A Pb-on-Ga substitution (Pb<sub>Ga</sub>) (site 3 of 5) in ordered GaP<sub>0.8</sub>Sb<sub>0.2</sub> (Cm) (1 in 15) was studied in DFT-LDA (remark: doubtful: it includes the strain energy of another functional's geometry), where its substitution energy equals 2.18 eV.
Within SOGGA, a Sb-on-Se substitution (Sb<sub>Se</sub>) (site 1 of 2) in Li<sub>2</sub>BaSiSSe<sub>3</sub> (Cm) (1 in 12) is found to have a substitution energy of 2.91 eV.
Within DFT-LDA, Fe substituting for Ni in Ti3Ni2Si4 (C2/m) (1 in 8) (remark: doubtful: it includes the strain energy of another functional's geometry) is found to have a substitution energy of 0.40 eV.
Within HSE06 hybrid DFT, a Zn-on-Au substitution (Zn<sub>Au</sub>) (site 3 of 3) in Ba<sub>2</sub>AgAu<sub>4</sub>Sb<sub>3</sub> (C222) (1 in 12) is found to have a substitution energy of 0.40 eV.